{"compound": "LuIn3", "space_group": "Pm-3m, No. 221", "method": "r²SCAN", "volume of the unit cell (4 atoms) [Å³]": 95.30}
{"compound": "ScAlInGaO6", "space_group": "R3", "method": "vdW-DF", "cell volume V (hexagonal axes) [Å³]": 340.0, "number of formula units Z": 3, "volume per atom [Å³]": 11.33}
{"compound": "Cu24P8TeSe16S15", "space_group": "P1", "method": "r2SCANh", "volume of the unit cell [Å³]": 1215, "number of formula units Z": 1}
{"compound": "TaNb2MoCo8", "space_group": "P3m1, No. 156", "method": "PBEsol", "remark": "doubtful", "cell volume (Z = 1) [Å³]": 145.1}
{"compound": "CoPtNi2", "space_group": "P2/m, No. 10", "method": "MACE-MPA-0 (machine-learned potential)", "volume of the unit cell [Å³]": 49.52, "number of formula units Z": 1}
{"compound": "orthorhombic CaZrO3", "space_group": "Pnma", "method": "r²SCAN", "unit-cell volume [Å³]": 257.8, "number of formula units Z": 4}
{"compound": "KSnAs", "space_group": "P3m1, No. 156", "method": "PET-MAD-S 1.6 (machine-learned potential)", "cell volume V (Z = 1) [Å³]": 94.47, "volume per atom [Å³]": 31.49}
{"compound": "HgSe", "space_group": "P63/mmc, No. 194", "method": "SevenNet-0 (machine-learned potential)", "unit cell volume (Z = 2) [Å³]": 120.6}
{"compound": "ordered Hf0.25Zr0.75N", "space_group": "Pm-3m, No. 221", "method": "PET-OMat-S (machine-learned potential)", "cell volume V (8 atoms) [Å³]": 96.08, "volume per atom [Å³]": 12.01}
{"compound": "K2NaCrH6", "space_group": "Fm-3m, No. 225", "method": "r²SCAN", "cell volume V [Å³]": 530.1, "number of formula units Z": 4}
{"compound": "TiSSe", "space_group": "P-3m1, No. 164", "method": "r2SCAN+D3(BJ)", "volume of the conventional unit cell [Å³]": 122.9, "number of formula units Z": 2}
{"compound": "Sr4ZrTe2O12", "space_group": "P-1, No. 2", "method": "r²SCAN", "volume of the unit cell [Å³]": 261.8, "number of formula units Z": 1}